DFT results

Formula	Symmetry	Theory	Result
orthorhombic TaNiB	Cmcm	r2SCAN	resistivity times mean free path along worst axis 43.1 ×10⁻¹⁶ Ω m²
rhombohedral Sr3Ni3Ga4	R3m	r2SCAN	resistivity times mean free path along worst axis 88.9 ×10⁻¹⁶ Ω m²
tetragonal La4ScZn5	P4/mmm	r2SCAN	resistivity times mean free path along worst axis 50.5 ×10⁻¹⁶ Ω m²; spin polarisation of current -12 %
monoclinic Hf2ZnGe2	C2/m	r2SCAN	resistivity times mean free path along worst axis 57.5 ×10⁻¹⁶ Ω m²
hexagonal Hf3IrAl3Si2	P-62m	r2SCAN	resistivity times mean free path along worst axis 31.2 ×10⁻¹⁶ Ω m²
monoclinic Pd8Ga2As	C2/m	r2SCAN	resistivity times mean free path along worst axis 25.9 ×10⁻¹⁶ Ω m²
orthorhombic Y3ZnSi3	Imm2	r2SCAN	resistivity times mean free path along worst axis 34.2 ×10⁻¹⁶ Ω m²; spin polarisation of current 17 %
rhombohedral Ag4Bi3InS8	R-3m	r2SCAN	resistivity times mean free path along worst axis 386 ×10⁻¹⁶ Ω m²
tetragonal Nb2Ni9Ga	P4/mmm	r2SCAN	resistivity times mean free path along worst axis 41.0 ×10⁻¹⁶ Ω m²
Sr2Ni9Ge	Cmmm	r2SCAN	resistivity times mean free path along worst axis 18.7 ×10⁻¹⁶ Ω m²; spin polarisation of current 14 %
tetragonal Sr2Ni3AuSb4	P-4m2	r2SCAN	resistivity times mean free path along worst axis 26.4 ×10⁻¹⁶ Ω m²
orthorhombic Eu2Co2GeC	Immm	r2SCAN	resistivity times mean free path along worst axis 134 ×10⁻¹⁶ Ω m²
orthorhombic MgNi6In6	Immm	r2SCAN	resistivity times mean free path along worst axis 26.5 ×10⁻¹⁶ Ω m²; spin polarisation of current 9 %
orthorhombic Sc3Mo2Ge4	Pnma	r2SCAN	resistivity times mean free path along worst axis 46.0 ×10⁻¹⁶ Ω m²
rhombohedral Mg3Cr3O8	R-3m	r2SCAN+U	resistivity times mean free path along worst axis 221 ×10⁻¹⁶ Ω m²; spin polarisation of current 100 %
rhombohedral Ba5La3Se8	R-3m	r2SCAN+rVV10	resistivity times mean free path along worst axis 27.5 ×10⁻¹⁶ Ω m²